Crystal; Space group; Theory; Remark; mh* (harmonic average over directions) [m0]
tetragonal Na2ZnF4; I4/mmm, #139; DFT-r2SCAN; -; 1.204
Au2Al2Se3Te; C2; DFT-r2SCAN; doubtful; 0.569
monoclinic PbSnSTe; P21/m, #11; DFT-r2SCAN; doubtful; 0.210
monoclinic RbAgTl2BrCl3; Pm, #6; EV93; -; 1.996